{"formula": "MnSc2SnO6", "sg": "R3", "xc": "r2SCAN+U", "size of the spin moment per manganese atom with spin-orbit interaction included [μB]": 4.18}